Simulation summary

Ba2Be2PuO6 (space group #166) by r2SCAN → electron effective mass in the ab plane 8.3 m₀, electron effective mass along the c axis 5.5 m₀
K2Np3VO12 (space group #12) by r2SCAN → conduction-band effective mass at 9° from the c axis 1.6 m₀, m_e*[010] 4.0 m₀, effective electron mass at 9° to the a* axis 4.3 m₀
P4N3Cl11 (space group #146) by r2SCAN+rVV10 → electron effective mass in the ab plane 5.2 m₀, electron effective mass along the c axis 3.3 m₀
LiTlSnS2 (space group C2/m) by r2SCAN+rVV10 → electron effective mass along a direction 16° from [100] 0.32 m₀, m_e*[010] 0.37 m₀, electron effective mass along a direction 16° from the reciprocal axis c* 1.0 m₀
Y3Ag4ScS8 (space group R-3m) by r2SCAN+rVV10 → electron effective mass in the ab plane 1.0 m₀, electron effective mass along the c axis 9.4 m₀